First-principles data

formula & space group & system & theory & result \\
\hline
Sc6MnTeSe & P-62m & - & HSE06 & electronic density of states near the Fermi level (within about 0.4 eV) 0.517 states/eV per atom; spin polarisation near the Fermi level 19.69 %; largest on-site spin moment 3.754 μB \\
Pd5AgSe & P4/mmm, No. 123 & manganese dopant on a palladium site (Mn_Pd) (12-fold site), 1-in-20 replacement & PBEsol & electronic density of states near the Fermi level (within about 0.4 eV) 0.500 states/eV per atom; spin polarisation near the Fermi level -6.43 %; total spin magnetic moment of the cell 4.712 μB; largest on-site spin moment 4.112 μB \\
ZrTiIr4Cu2 & P4/mmm & at 8 GPa & PBEsol & electronic density of states near the Fermi level (within about 0.4 eV) 0.689 states/eV per atom \\
Hf2ZrIr6Pt3 & C2/m, No. 12 & (001) biaxial strain, ε∥ = +1.5%, ε⊥ = 0 & HSE06 & electronic density of states near the Fermi level (within about 0.4 eV) 0.342 states/eV per atom; strain energy 14.91 meV per atom; average in-plane normal stress (+ tensile, − compressive) 9.874 GPa \\
Sr2Au4AlSn3 & P-4m2, No. 115 & - & HSE06 & electronic density of states near the Fermi level (within about 0.4 eV) 0.337 states/eV per atom \\
zinc germanium diarsenide (ZnGeAs2) & P-4m2, No. 115 & - & HSE06 & electronic density of states near the Fermi level (within about 0.4 eV) 0.025 states/eV per atom \\
Cr2RuIr5 & I4/mmm, No. 139 & - & LDA & electronic density of states near the Fermi level (within about 0.4 eV) 0.888 states/eV per atom; spin polarisation near the Fermi level 26.54 %; largest on-site spin moment 1.283 μB \\
La3TiPd12 & P4/mmm, No. 123 & hafnium dopant on a lanthanum site (Hf_La) (site 1 of 2), 1-in-6 replacement & r²SCAN+SOC & electronic density of states near the Fermi level (within about 0.4 eV) 0.234 states/eV per atom \\
Pd3Se2 & R3, No. 146 & bromine dopant on a selenium site (Br_Se), 1-in-14 replacement & HSE06 & electronic density of states near the Fermi level (within about 0.4 eV) 0.305 states/eV per atom \\
Mg2HfGa5 & C2/m & Sn substituting for Ga (next to 8 Ga and 4 Hf), 1 in 20 & HSE06 & electronic density of states near the Fermi level (within about 0.4 eV) 0.322 states/eV per atom \\
NbVW2 & F-43m, No. 216 & - & SCAN+rVV10 & electronic density of states near the Fermi level (within about 0.4 eV) 0.806 states/eV per atom \\
Sr2MgIn7 & P-4m2, No. 115 & tin dopant on an indium site (Sn_In) (site 2 of 5), 1-in-28 replacement & optB88-vdW & electronic density of states near the Fermi level (within about 0.4 eV) 0.316 states/eV per atom \\
ordered SrAg2Sn0.5Ge1.5 & P-4m2, No. 115 & neutral germanium-on-silver antisite defect (Ge_Ag) (site 3 of 3), 30-atom supercell & r2SCAN & electronic density of states near the Fermi level (within about 0.4 eV) 0.373 states/eV per atom \\
Sc2Co3Ir3B4 & P6/mmm & 2 + 2 superlattice & PBEsol & electronic density of states near the Fermi level (within about 0.4 eV) 0.518 states/eV per atom \\
Zr3Ti3CoSe2 & P-62m, No. 189 & chlorine dopant on a selenium site (Cl_Se), doped with 25% chlorine & PBEsol & electronic density of states near the Fermi level (within about 0.4 eV) 0.810 states/eV per atom \\
ThNiAl & P31m & Pb substituting for Al, 1 in 9 & HSE06 & electronic density of states near the Fermi level (within about 0.4 eV) 0.401 states/eV per atom \\
ordered Sc4ZrZn0.5Hg0.5 & I4/mmm, No. 139 & uniaxially strained by -1% along [110] & r2SCAN & electronic density of states near the Fermi level (within about 0.4 eV) 1.271 states/eV per atom; strain energy 0.449 meV per atom; uniaxial stress σ (positive in tension) -0.645 GPa \\
ordered TiPtS0.5Se3.5 & P3m1, No. 156 & antimony dopant on a selenium site (Sb_Se) (site 6 of 7), 1-in-21 replacement & MS-B86bl & electronic density of states near the Fermi level (within about 0.4 eV) 0.296 states/eV per atom \\
ordered Cu2Te0.5Se2.5 & Pmmn, No. 59 & iodine dopant on a selenium site (I_Se) (next to 4 Cu), 1-in-20 replacement & PBEsol & electronic density of states near the Fermi level (within about 0.4 eV) 0.554 states/eV per atom \\
Sc6ZnAl5 & Cmmm, No. 65 & neutral vacancy on the aluminum sublattice (V_Al) (site 3 of 3), 36-atom supercell & HSE06 & electronic density of states near the Fermi level (within about 0.4 eV) 0.412 states/eV per atom \\
MnPdNi4 & F-43m, No. 216 & - & r2SCAN & electronic density of states near the Fermi level (within about 0.4 eV) 1.093 states/eV per atom; spin polarisation near the Fermi level -66.06 %; largest on-site spin moment 4.070 μB \\
La2Ir5B4 & Fmmm, No. 69 & neutral vacancy on the iridium sublattice (V_Ir) (site 1 of 3), 33-atom supercell & r²SCAN+SOC & electronic density of states near the Fermi level (within about 0.4 eV) 0.257 states/eV per atom \\
A15 Cr3Pt & - & - & r2SCAN & electronic density of states near the Fermi level (within about 0.4 eV) 1.325 states/eV per atom \\
Pd8GaGe2 & Immm, No. 71 & cadmium dopant on a palladium site (Cd_Pd) (next to 2 Ga, 2 Ge and 7 Pd), doped with 12.5% cadmium & PBEsol & electronic density of states near the Fermi level (within about 0.4 eV) 0.302 states/eV per atom \\